Computed values

| Crystal | Method | Number of nuclear memories per center |
|---|---|---|
| NV⁻ defect in diamond containing 2.45% carbon-13 and strained by (+0.6, +0.6, 0)% | r2SCAN hyperfine tensors | 0.986 |